When AuCuSn2 (P312, #149) is calculated with r2SCAN, the volume of the conventional unit cell (Z = 3) is 249.8 Å³ and the volume per atom is 20.82 Å³.